Simulation summary

[LDA] monoclinic Ca2RhZnO6 [C2/m, No. 12] (remark: other calculations of this phase find no net moment): total spin moment = 1.52 μB/formula unit
[r2SCAN] monoclinic Co3Pt8 [C2/m, No. 12]: total spin moment = 8.84 μB/formula unit
[r2SCAN+rVV10] triclinic BaAg2AuBr8 [P-1, No. 2]: total spin moment = 0.00 μB/formula unit
[r2SCAN] trigonal K2TeO3 [P-3, No. 147]: total spin moment = 0.00 μB/formula unit
[r2SCAN+rVV10] BiCuO2 [P21/m]: total spin moment = 0.00 μB/formula unit
[r2SCAN+rVV10] Nd3Th [Pm-3m] (remark: 4f moments left out): total spin moment = 0.00 μB/formula unit
[r2SCAN] trigonal CdGaAsPo [P3m1, No. 156]: total spin moment = 0.00 μB/formula unit
[r2SCAN+rVV10] rhombohedral LaScO3 [R-3c, No. 167]: total spin moment = 0.00 μB/formula unit
[PBEsol] monoclinic CuCdZn2O4 [Pm, No. 6] (remark: another spin order may be lower): total spin moment = 1.00 μB/formula unit
[r2SCAN+rVV10] NiPd2 [P-3m1]: total spin moment = 0.00 μB/formula unit
[r2SCAN] monoclinic Sc8CoPt2 [C2/m, No. 12]: total spin moment = 0.10 μB/formula unit
[r2SCAN] Y2Ni12Si7 [P-6]: total spin moment = 0.00 μB/formula unit